## hexagonal cesium silver telluride CsAgTe (P63/mmc, no. 194)
SevenNet-l3i5 (machine-learned potential) results
elastic constant C44: 7.03 GPa
Poisson's ratio (Hill average): 0.266
longitudinal speed of sound in a polycrystal: 2.506 km/s
transverse speed of sound in a polycrystal: 1.415 km/s
elastic Debye temperature: 138.6 K

## trigonal Sm2O2Se (P-3m1, no. 164), CB electrons
hybrid DFT (HSE06) results
Seebeck coefficient at 900 K (doping 1e+18 per cm³): -635 μV/K
Seebeck coefficient at 900 K (doping 1e+19 per cm³): -437 μV/K
Seebeck coefficient at 900 K (doping 1e+20 per cm³): -245 μV/K
Seebeck coefficient at 900 K (doping 1e+21 per cm³): -97 μV/K